First-principles data

Na2PbNpCl8 in P2/m | r²SCAN+U | magnetic moment 3.0 μB per formula unit
ZrNbB2P in P3m1 | DFT-r2SCAN | net moment 0.00 μB/formula unit
Ba2Rh4SnSb3 in P-4m2 | DFT-r2SCAN | magnetic moment 0.00 μB per formula unit
NaTl2GaF6 in P21 | DFT-r2SCAN | total magnetic moment 0.00 μB per formula unit
MnCr2O4 in Fd-3m | DFT-HSE06 | magnetic moment 1.00 μB/formula unit
W9H11 in R-3m | DFT-r2SCAN | net magnetic moment 0.00 μB per formula unit
HgS2O7 in P21 | DFT-r2SCAN | magnetic moment per formula unit 0.00 μB
KBa4B3N6 in Im-3m | DFT-r2SCAN | magnetic moment per formula unit 0.00 μB
TiV2O4 in Fd-3m | r²SCAN+U | total spin moment 0.00 μB/formula unit
CeB6 in Pm-3m | vdW-DF2 (remark: in its own antiferromagnetic order) | total moment μ_tot 0.00 μB per formula unit
Co8Fe4SnSi3 in Pm-3m | WC (remark: another spin order may be lower) | total spin moment per formula unit 21.14 μB
Fe3Ni4 in I4/mmm | DFT-r2SCAN | net moment per formula unit 11.37 μB